Q: What does MACE-MPA-0 (machine-learned potential) give for hexagonal MnAl6Si2 (P-62m)?
A: The cell volume V is 134.7 Å³ and the number of formula units Z is 1.

Q: What does DFT-r2SCAN give for trigonal BaLaCu2Sb2 (P-3m1)?
A: The cell volume (Z = 1) is 161.8 Å³ and the volume per atom is 26.96 Å³.

Q: What does DFT-r2SCAN give for TiWGe (P-62m)?
A: The unit cell volume (9 atoms) is 141.4 Å³.

Task: estimate the DFT-r2SCAN result for CoNi (I41/amd).
Answer: cell volume 85.04 Å³, number of formula units Z 4 and volume per atom 10.63 Å³

Q: What does DFT-r2SCAN give for hcp Mg (P63/mmc)?
A: The unit cell volume is 44.85 Å³, the number of atoms in the cell is 2 and the volume per atom is 22.42 Å³.

Task: estimate the HSEsol+SOC result for tetragonal TiNbSb (P4/nmm).
Answer: unit cell volume (Z = 2) 107.5 Å³

Q: What does MS-PBEl give for monoclinic CdTaNbO6 (Cm)?
A: The unit cell volume is 247.8 Å³ and the number of formula units Z is 2.

Task: estimate the mBEEF result for tetragonal RbKMg2Sb2 (P4mm).
Answer: unit cell volume 199.8 Å³ and number of formula units Z 1

Task: estimate the DFT-PBEsol result for α-InCl (P2_13).
Answer: unit cell volume (Z = 32) 1752 Å³ and volume per atom 27.38 Å³

Task: estimate the MACE-MPA-0 (machine-learned potential) result for La6BiSbO6 (Cm).
Answer: unit-cell volume (28 atoms) 627.0 Å³

Task: estimate the SG4 result for Cu2ZnZrSe4 (I-42m).
Answer: cell volume V 359.6 Å³, number of atoms in the cell 16 and volume per atom 22.48 Å³

Q: What does DFT-r2SCAN give for rhombohedral Sc2Cu5Zn12 (R-3m)?
A: The volume of the unit cell (hexagonal axes) is 810.0 Å³ and the number of formula units Z is 3.